- Ba₂Si₃ (Cmcm): r2SCAN meta-GGA absorption cross section per unit volume of a small sphere in water from 400 to 700 nm 13 μm²/μm³, absorption cross section per unit volume of a small sphere in water from 700 to 1350 nm 12 μm²/μm³
- ScMoB4 (P6/mmm): r2SCAN meta-GGA absorption cross section per unit volume of a small sphere in water from 400 to 700 nm 15 μm²/μm³, absorption cross section per unit volume of a small sphere in water from 700 to 1350 nm 5.4 μm²/μm³
- La3GdO (Pm-3m): r2SCAN+rVV10 absorption cross section per unit volume of a small sphere in water from 400 to 700 nm 20 μm²/μm³, absorption cross section per unit volume of a small sphere in water from 700 to 1350 nm 4.2 μm²/μm³
- RhCo₈S₈ (Fm-3m): r2SCAN meta-GGA absorption cross section per unit volume of a small sphere in water from 400 to 700 nm 15 μm²/μm³, absorption cross section per unit volume of a small sphere in water from 700 to 1350 nm 4.5 μm²/μm³
- CaCuSn (Pnma): r2SCAN meta-GGA absorption cross section per unit volume of a small sphere in water from 400 to 700 nm 16 μm²/μm³, absorption cross section per unit volume of a small sphere in water from 700 to 1350 nm 9.0 μm²/μm³
- In₃Au₈La₃ (Immm): r2SCAN meta-GGA absorption cross section per unit volume of a small sphere in water from 400 to 700 nm 22 μm²/μm³, absorption cross section per unit volume of a small sphere in water from 700 to 1350 nm 4.2 μm²/μm³
- Ag₄Mg₆Y (P-6m2): r2SCAN meta-GGA absorption cross section per unit volume of a small sphere in water from 400 to 700 nm 19 μm²/μm³, absorption cross section per unit volume of a small sphere in water from 700 to 1350 nm 3.5 μm²/μm³
- Sc8Ge3PS4 (R-3m): r2SCAN meta-GGA absorption cross section per unit volume of a small sphere in water from 400 to 700 nm 17 μm²/μm³, absorption cross section per unit volume of a small sphere in water from 700 to 1350 nm 6.2 μm²/μm³
- ZnInSnS4 (Imma): r2SCAN meta-GGA absorption cross section per unit volume of a small sphere in water from 400 to 700 nm 3.5 μm²/μm³, absorption cross section per unit volume of a small sphere in water from 700 to 1350 nm 3.2 μm²/μm³
- 1T-niobium diselenide: r2SCAN+rVV10 absorption cross section per unit volume of a small sphere in water from 400 to 700 nm 19 μm²/μm³, absorption cross section per unit volume of a small sphere in water from 700 to 1350 nm 6.9 μm²/μm³
- HfZrMoAu (P4mm): r2SCAN meta-GGA absorption cross section per unit volume of a small sphere in water from 400 to 700 nm 12 μm²/μm³, absorption cross section per unit volume of a small sphere in water from 700 to 1350 nm 6.0 μm²/μm³
- TaMoIrPt (Pmmm): r2SCAN meta-GGA absorption cross section per unit volume of a small sphere in water from 400 to 700 nm 8.6 μm²/μm³, absorption cross section per unit volume of a small sphere in water from 700 to 1350 nm 4.6 μm²/μm³
- SnNi₂Sr (R-3m): r2SCAN meta-GGA absorption cross section per unit volume of a small sphere in water from 400 to 700 nm 27 μm²/μm³, absorption cross section per unit volume of a small sphere in water from 700 to 1350 nm 8.4 μm²/μm³
- Sn₄Ga₃CuBa₂ (P-4m2): r2SCAN meta-GGA absorption cross section per unit volume of a small sphere in water from 400 to 700 nm 13 μm²/μm³, absorption cross section per unit volume of a small sphere in water from 700 to 1350 nm 4.8 μm²/μm³
- Zn₃AuBa₂ (Fmmm): r2SCAN meta-GGA absorption cross section per unit volume of a small sphere in water from 400 to 700 nm 40 μm²/μm³, absorption cross section per unit volume of a small sphere in water from 700 to 1350 nm 5.6 μm²/μm³
- TaTiB₄ (I-4m2): r2SCAN meta-GGA absorption cross section per unit volume of a small sphere in water from 400 to 700 nm 20 μm²/μm³, absorption cross section per unit volume of a small sphere in water from 700 to 1350 nm 3.9 μm²/μm³
- NiMg₂Ca (Cmcm): r2SCAN meta-GGA absorption cross section per unit volume of a small sphere in water from 400 to 700 nm 19 μm²/μm³, absorption cross section per unit volume of a small sphere in water from 700 to 1350 nm 5.3 μm²/μm³
- InMnNb₆ (Pm-3): r2SCAN meta-GGA absorption cross section per unit volume of a small sphere in water from 400 to 700 nm 13 μm²/μm³, absorption cross section per unit volume of a small sphere in water from 700 to 1350 nm 3.1 μm²/μm³
- HoMn12 (I-4m2): r2SCAN meta-GGA absorption cross section per unit volume of a small sphere in water from 400 to 700 nm 14 μm²/μm³, absorption cross section per unit volume of a small sphere in water from 700 to 1350 nm 4.7 μm²/μm³
- Au₈Cu₂Mg (C2/m): r2SCAN meta-GGA absorption cross section per unit volume of a small sphere in water from 400 to 700 nm 30 μm²/μm³, absorption cross section per unit volume of a small sphere in water from 700 to 1350 nm 1.6 μm²/μm³
- Mo₆SrS₈ (R-3): r2SCAN meta-GGA absorption cross section per unit volume of a small sphere in water from 400 to 700 nm 6.9 μm²/μm³, absorption cross section per unit volume of a small sphere in water from 700 to 1350 nm 1.4 μm²/μm³
- Rh₂YP (Cmcm): r2SCAN meta-GGA absorption cross section per unit volume of a small sphere in water from 400 to 700 nm 16 μm²/μm³, absorption cross section per unit volume of a small sphere in water from 700 to 1350 nm 4.8 μm²/μm³
- NiTa₂Se₄S₂ (C2/m): r2SCAN+rVV10 absorption cross section per unit volume of a small sphere in water from 400 to 700 nm 10 μm²/μm³, absorption cross section per unit volume of a small sphere in water from 700 to 1350 nm 5.3 μm²/μm³
- InAuY₄O (Cmcm): r2SCAN meta-GGA absorption cross section per unit volume of a small sphere in water from 400 to 700 nm 22 μm²/μm³, absorption cross section per unit volume of a small sphere in water from 700 to 1350 nm 4.7 μm²/μm³